Calculations on Ho(OH)S in P21/m with DFT (r2SCAN) yield a DOS effective mass m_d* of the conduction band of 2.1 m_e, a N_c at room temperature of 7.6e+19 per cm³, an energy separation between the two lowest conduction bands of 0.66 eV, a hole mass of 1.0 m_e, a density-of-states mass m_d* for holes of 1.6 m_e and a N_v at room temperature of 5.2e+19 per cm³.
With r²SCAN+rVV10, we obtain for CsVSeS2 in P-1 a DOS effective mass m_d* of the conduction band of 7.7 m_e, a N_c at room temperature of 5.4e+20 per cm³, an energy separation to the next conduction band of the same spin of 0.04 eV, a hole mass of 2.1 m_e, a density-of-states mass m_d* for holes of 4.4 m_e and a N_v at room temperature of 2.3e+20 per cm³.
Calculations on BaPb2BrF5 in P4/nmm with DFT (r2SCAN) yield a DOS effective mass m_d* of the conduction band of 0.51 m_e, a N_c at room temperature of 9e+18 per cm³, an energy separation between the two lowest conduction bands of 0.90 eV, a hole mass of 2.2 m_e, a density-of-states mass m_d* for holes of 4.7 m_e and a N_v at room temperature of 2.6e+20 per cm³.
Calculations on SrCaHgPb in F-43m with DFT (r2SCAN) yield a DOS effective mass m_d* of the conduction band of 1.6 m_e, a N_c at room temperature of 4.9e+19 per cm³, an energy separation between the two lowest conduction bands of 0.04 eV, a hole mass of 0.16 m_e, a density-of-states mass m_d* for holes of 2.5 m_e and a N_v at room temperature of 1e+20 per cm³.
With DFT (r2SCAN), we obtain for Ac3O4At in P4/mmm a DOS effective mass m_d* of the conduction band of 0.34 m_e, a N_c at room temperature of 5e+18 per cm³, an energy separation between the two lowest conduction bands of 1.52 eV, a hole mass of 2.2 m_e, a density-of-states mass m_d* for holes of 8.8 m_e and a N_v at room temperature of 6.5e+20 per cm³.
Calculations on Na2SrWF8 in Pmmm with r²SCAN+U yield a DOS effective mass m_d* of the conduction band of 4.0 m_e, a N_c at room temperature of 2e+20 per cm³, an energy separation to the next conduction band of the same spin of 1.49 eV, an opposite-spin CB edge relative to the overall CB minimum of 0.83 eV, a hole mass of 5.4 m_e and a density-of-states mass m_d* for holes of 3.8 m_e.
With r²SCAN+rVV10, we obtain for Rb2SiOSe2 in C2/m a DOS effective mass m_d* of the conduction band of 0.36 m_e, a N_c at room temperature of 5.3e+18 per cm³, an energy separation between the two lowest conduction bands of 1.21 eV, a hole mass of 4.0 m_e, a density-of-states mass m_d* for holes of 5.5 m_e and a N_v at room temperature of 3.3e+20 per cm³.
Calculations on C34H28O16 in P-1 with r²SCAN+rVV10 yield a DOS effective mass m_d* of the conduction band of 4.8 m_e, a N_c at room temperature of 2.7e+20 per cm³, an energy separation between the two lowest conduction bands of 1.16 eV, a hole mass of 28 m_e, a density-of-states mass m_d* for holes of 10 m_e and a N_v at room temperature of 8.4e+20 per cm³.
With DFT (r2SCAN), we obtain for K3Ac3NpO8 in R-3m a DOS effective mass m_d* of the conduction band of 4.2 m_e, a N_c at room temperature of 2.2e+20 per cm³, an energy separation to the next conduction band of the same spin of 0.07 eV, an opposite-spin CB edge relative to the overall CB minimum of 0.17 eV, a hole mass of 24 m_e and a density-of-states mass m_d* for holes of 16 m_e.
Calculations on V3TeCl7 in P3m1 with r²SCAN+U+rVV10 yield a DOS effective mass m_d* of the conduction band of 19 m_e, a N_c at room temperature of 2.1e+21 per cm³, an energy separation to the next conduction band of the same spin of 0.00 eV, a hole mass of 49 m_e, a density-of-states mass m_d* for holes of 22 m_e and a N_v at room temperature of 2.6e+21 per cm³.
Calculations on GaF3 in Fd-3m with DFT (r2SCAN) yield a DOS effective mass m_d* of the conduction band of 0.53 m_e, a N_c at room temperature of 9.6e+18 per cm³, an energy separation between the two lowest conduction bands of 4.23 eV, a hole mass of 8.6 m_e, a density-of-states mass m_d* for holes of 22 m_e and a N_v at room temperature of 2.6e+21 per cm³.
Calculations on CsTlGeO4 in P21/m with DFT (r2SCAN) yield a DOS effective mass m_d* of the conduction band of 0.46 m_e, a N_c at room temperature of 7.9e+18 per cm³, an energy separation between the two lowest conduction bands of 1.86 eV, a hole mass of 3.1 m_e, a density-of-states mass m_d* for holes of 6.1 m_e and a N_v at room temperature of 3.8e+20 per cm³.